Simulation summary

- Sc5Co4Ir (P4/mmm): r2SCAN meta-GGA Sc 3d partial density of states at the Fermi level per eV per Sc atom 0.20, Co 3d partial density of states at the Fermi level per eV per Co atom 0.11, Ir 5d partial density of states at the Fermi level per eV per Ir atom 0.081
- AgBiCu15Ga8Al7Te32 (P1), (011) slab: r2SCAN meta-GGA surface energy 0.37 J/m^2
- Sr2Y3Te6 (C2/m): r²SCAN+rVV10 total magnetic moment per atom 0.00 μB per atom
- In2S5 (Cc): r²SCAN+rVV10 elastic stiffness C46 -1.3 GPa
- LaYIn2Sc4Te4 (I4mm): r2SCAN meta-GGA ΔEf -0.76 eV per atom
- AuAsF6 (F-43m): r2SCAN meta-GGA n(Au 5d) per atom summed over filled states 10, occupied Au 5d band center relative to the valence band maximum -0.33 eV, n(As 4s) per atom summed over filled states 0.6, occupied As 4s band center relative to the valence band maximum -10.86 eV, n(As 4p) per atom summed over filled states 0.9, occupied As 4p band center relative to the valence band maximum -7.09 eV
- Hf6C5O (C2/m): r2SCAN meta-GGA absorption cross section per particle volume (C_abs/V) for a small sphere immersed in water, 400 to 700 nm 16 μm²/μm³, absorption cross section per particle volume (C_abs/V) for a small sphere immersed in water, 700 to 1350 nm 14 μm²/μm³
- ScCoPtIn (F-43m): r2SCAN meta-GGA n(Sc 3d) per atom summed over filled states 1.9, Sc 3d-band center vs. EF (occupied states) -2.44 eV, n(Co 3d) per atom summed over filled states 7.8, Co 3d-band center vs. EF (occupied states) -2.04 eV, n(Pt 5d) per atom summed over filled states 9.0, Pt 5d-band center vs. EF (occupied states) -3.71 eV